DFT results

At the Slack's formula on r2SCAN+U's elastic constants level, spinel magnesium chromite shows a phonon thermal conductivity at room temperature (Slack model) of 7.4 W/(m·K).
At the Slack's formula on r2SCAN's elastic constants level, GaP3N6 (P1, #1) shows a phonon thermal conductivity at room temperature (Slack model) of 35.6 W/(m·K).